Within r²SCAN, ScZr2N3 (space group P-3m1) is found to have a Sc 3d electron count per atom (filled states) of 1.5, an E$_{F}$-referenced center of mass of the occupied Sc 3d partial DOS of -4.11 eV, a Zr 4d electron count per atom (filled states) of 2.4, an E$_{F}$-referenced center of mass of the occupied Zr 4d partial DOS of -4.35 eV, a N 2p electron count per atom (filled states) of 4.2 and an E$_{F}$-referenced center of mass of the occupied N 2p partial DOS of -4.92 eV. RhNb$_{2}$Ta (space group Ama2) was studied in r²SCAN, where its Ta 5d electron count per atom (filled states) equals 3.9, its E$_{F}$-referenced center of mass of the occupied Ta 5d partial DOS equals -2.35 eV, its Nb 4d electron count per atom (filled states) equals 4.2, its E$_{F}$-referenced center of mass of the occupied Nb 4d partial DOS equals -2.33 eV, its Rh 4d electron count per atom (filled states) equals 8.1 and its E$_{F}$-referenced center of mass of the occupied Rh 4d partial DOS equals -3.31 eV.